Simulation summary

- Pd$_{3}$SrB [Pm$\bar{3}$m]: r2SCAN absorption of a small sphere in water (400 to 700 nm) 24 μm²/μm³, absorption of a small sphere in water (700 to 1350 nm) 8.3 μm²/μm³
- Zn$_{8}$Cu$_{4}$Y [I4/mmm]: r2SCAN absorption of a small sphere in water (400 to 700 nm) 19 μm²/μm³, absorption of a small sphere in water (700 to 1350 nm) 3.3 μm²/μm³
- Sc$_{2}$GeN [R$\bar{3}$m]: r2SCAN absorption of a small sphere in water (400 to 700 nm) 17 μm²/μm³, absorption of a small sphere in water (700 to 1350 nm) 5.8 μm²/μm³
- Ir6Zn5Si [Immm]: r2SCAN absorption of a small sphere in water (400 to 700 nm) 18 μm²/μm³, absorption of a small sphere in water (700 to 1350 nm) 8.5 μm²/μm³
- InAg$_{10}$Mg$_{6}$ [P$\bar{3}$1m]: r2SCAN absorption of a small sphere in water (400 to 700 nm) 15 μm²/μm³, absorption of a small sphere in water (700 to 1350 nm) 2.1 μm²/μm³
- TiZrCSe [P$\bar{3}$m1]: r2SCAN absorption of a small sphere in water (400 to 700 nm) 18 μm²/μm³, absorption of a small sphere in water (700 to 1350 nm) 6.3 μm²/μm³
- Sn$_{2}$Sc$_{6}$Si [P$\bar{6}$2m]: r2SCAN absorption of a small sphere in water (400 to 700 nm) 16 μm²/μm³, absorption of a small sphere in water (700 to 1350 nm) 4.8 μm²/μm³
- Y$_{6}$C$_{2}$NTe$_{3}$ [C2/m]: r2SCAN absorption of a small sphere in water (400 to 700 nm) 10 μm²/μm³, absorption of a small sphere in water (700 to 1350 nm) 2.3 μm²/μm³
- Pt7BiSb2 [I4/mmm]: r2SCAN absorption of a small sphere in water (400 to 700 nm) 13 μm²/μm³, absorption of a small sphere in water (700 to 1350 nm) 3.4 μm²/μm³
- Pd6ZnSb2 [P-62m]: r2SCAN absorption of a small sphere in water (400 to 700 nm) 17 μm²/μm³, absorption of a small sphere in water (700 to 1350 nm) 6.1 μm²/μm³
- IrFe$_{3}$Hf$_{2}$ [R$\bar{3}$m]: r2SCAN absorption of a small sphere in water (400 to 700 nm) 12 μm²/μm³, absorption of a small sphere in water (700 to 1350 nm) 3.6 μm²/μm³
- SnLa$_{6}$Se$_{5}$ [C2/m]: r2SCAN+rVV10 absorption of a small sphere in water (400 to 700 nm) 21 μm²/μm³, absorption of a small sphere in water (700 to 1350 nm) 18 μm²/μm³
- Zr$_{6}$OS [R$\bar{3}$]: r2SCAN absorption of a small sphere in water (400 to 700 nm) 13 μm²/μm³, absorption of a small sphere in water (700 to 1350 nm) 4.6 μm²/μm³
- Tm$_{5}$S$_{7}$ [C2/m]: r2SCAN absorption of a small sphere in water (400 to 700 nm) 2.9 μm²/μm³, absorption of a small sphere in water (700 to 1350 nm) 11 μm²/μm³
- Co2VSi [Fm-3m]: r2SCAN absorption of a small sphere in water (400 to 700 nm) 4.1 μm²/μm³, absorption of a small sphere in water (700 to 1350 nm) 4.0 μm²/μm³
- InNi$_{4}$La [F$\bar{4}$3m]: r2SCAN absorption of a small sphere in water (400 to 700 nm) 17 μm²/μm³, absorption of a small sphere in water (700 to 1350 nm) 4.5 μm²/μm³
- InY$_{4}$Te$_{2}$Se [P2/m]: r2SCAN+rVV10 absorption of a small sphere in water (400 to 700 nm) 21 μm²/μm³, absorption of a small sphere in water (700 to 1350 nm) 9.9 μm²/μm³
- LaNi2RuGa4 [R-3m]: r2SCAN absorption of a small sphere in water (400 to 700 nm) 17 μm²/μm³, absorption of a small sphere in water (700 to 1350 nm) 5.7 μm²/μm³
- PdNbSi [P2$_{1}$/m]: r2SCAN absorption of a small sphere in water (400 to 700 nm) 12 μm²/μm³, absorption of a small sphere in water (700 to 1350 nm) 4.7 μm²/μm³
- CuIr$_{2}$Sc$_{4}$ [R$\bar{3}$m]: r2SCAN absorption of a small sphere in water (400 to 700 nm) 17 μm²/μm³, absorption of a small sphere in water (700 to 1350 nm) 6.7 μm²/μm³
- DyOsB4 [Pbam]: r2SCAN absorption of a small sphere in water (400 to 700 nm) 10 μm²/μm³, absorption of a small sphere in water (700 to 1350 nm) 6.8 μm²/μm³
- Zr2Fe3Ni [P63/mmc]: r2SCAN absorption of a small sphere in water (400 to 700 nm) 12 μm²/μm³, absorption of a small sphere in water (700 to 1350 nm) 3.2 μm²/μm³
- CdCsH [Cmcm]: r2SCAN+rVV10 absorption of a small sphere in water (400 to 700 nm) 29 μm²/μm³, absorption of a small sphere in water (700 to 1350 nm) 18 μm²/μm³
- CaZn6Ga2 [P4/mmm]: r2SCAN absorption of a small sphere in water (400 to 700 nm) 9.0 μm²/μm³, absorption of a small sphere in water (700 to 1350 nm) 4.1 μm²/μm³
- EuNiAl4Si2 [P4/mmm]: r2SCAN absorption of a small sphere in water (400 to 700 nm) 9.9 μm²/μm³, absorption of a small sphere in water (700 to 1350 nm) 4.8 μm²/μm³
- Al$_{2}$Ru$_{3}$Sc [Cmmm]: r2SCAN absorption of a small sphere in water (400 to 700 nm) 16 μm²/μm³, absorption of a small sphere in water (700 to 1350 nm) 8.1 μm²/μm³
- Sn$_{3}$CuZr$_{5}$ [P6$_{3}$/mcm]: r2SCAN absorption of a small sphere in water (400 to 700 nm) 14 μm²/μm³, absorption of a small sphere in water (700 to 1350 nm) 6.2 μm²/μm³
- CoFeTaSc [F$\bar{4}$3m]: r2SCAN absorption of a small sphere in water (400 to 700 nm) 10 μm²/μm³, absorption of a small sphere in water (700 to 1350 nm) 5.3 μm²/μm³
- ZnTi$_{4}$GeC$_{2}$ [P$\bar{6}$m2]: r2SCAN absorption of a small sphere in water (400 to 700 nm) 15 μm²/μm³, absorption of a small sphere in water (700 to 1350 nm) 6.0 μm²/μm³
- MgVCo2 [P4/mmm]: r2SCAN absorption of a small sphere in water (400 to 700 nm) 9.0 μm²/μm³, absorption of a small sphere in water (700 to 1350 nm) 3.2 μm²/μm³
- PtZr$_{3}$P [Cmcm]: r2SCAN absorption of a small sphere in water (400 to 700 nm) 19 μm²/μm³, absorption of a small sphere in water (700 to 1350 nm) 4.3 μm²/μm³
- TiZrSc$_{2}$P$_{4}$ [P2/m]: r2SCAN absorption of a small sphere in water (400 to 700 nm) 14 μm²/μm³, absorption of a small sphere in water (700 to 1350 nm) 10 μm²/μm³